Simulation summary

Compound	Symmetry	Case	Functional	Surface energy [J/m²]
La2AuSn2	C2/m	(010) surface, La2AuSn2 termination above La2AuSn2	r2SCAN meta-GGA	1.09